Calculations on Rh3 Sc2 Zn1 (P-3m1) with r²SCAN yield an elastic constant C11 of 253 GPa, an elastic constant C12 of 119 GPa, an elastic constant C13 of 111 GPa, an elastic constant C33 of 261 GPa, an elastic constant C44 of 63.9 GPa and an elastic constant C14 of -2.9 GPa.
Calculations on K3Eu(PO4)2 (P21/m) with r²SCAN yield a bandgap pressure coefficient αP of 22.7 meV/GPa, a calculated ∂Eg/∂(ln V) of -1.26 eV, a calculated direct band gap deformation potential ∂Eg,dir/∂ln V of -1.39 eV, a logarithmic derivative of the magnetic moment with respect to volume of 0.12 and a bulk modulus of elasticity of 55.3 GPa.